DFT results

When monoclinic TCP (Ca3(PO4)2) (space group P2_1/c) is calculated with DFT (r2SCAN), the unit cell volume is 378.8 Å³ and the number of formula units Z is 2.
When cubic Mn4NiCo3 (space group Im-3m) is calculated with MACE-MPA-0 (machine-learned potential), the volume of the conventional unit cell is 193.1 Å³ and the number of atoms in the cell is 16.
We ran r2SCAN+rVV10 on triclinic C12H11N3O3 (space group P-1) and found that its unit cell volume is 555.1 Å³ and its number of atoms in the cell is 58.
We ran DFT (PBEsol) on tetragonal TaSi2C3 (space group I-4m2) and found that its conventional cell volume is 139.2 Å³ and its number of atoms in the cell is 12.
When LuSF (space group P4/nmm) is calculated with PBE0+SOC, the conventional cell volume (6 atoms) is 92.53 Å³.
We ran DFT (PBEsol) on tetragonal lithium gallium oxide (LiGaO2) (space group P4/mmm) and found that its conventional cell volume (4 atoms) is 33.89 Å³.
When SnSiGe2C4 (space group I212121) is calculated with PET-OMat-S (machine-learned potential), the conventional cell volume (32 atoms) is 405.6 Å³.
When rhombohedral Ba4N2FCl (space group R-3m) is calculated with hybrid DFT (HSE06), the unit cell volume (hexagonal axes, Z = 3) is 607.1 Å³.
When rhombohedral BiHoTe3 (space group R3m) is calculated with HSE06+D3, the cell volume (hexagonal axes) is 476.7 Å³, the number of formula units Z is 3 and the volume per atom is 31.78 Å³.
We ran SevenNet-l3i5 (machine-learned potential) on orthorhombic TaPb2ScO6 (space group Amm2) and found that its unit cell volume is 284.5 Å³ and its number of formula units Z is 2.
We ran DFT (r2SCAN) on tetragonal ZnRh4Ge2 (space group P4/mmm) and found that its volume of the unit cell (7 atoms) is 100.1 Å³.
When monoclinic Sn2Sb2Te2Se3 (space group Cm) is calculated with PBEsol+D3(BJ), the cell volume (18 atoms) is 495.7 Å³.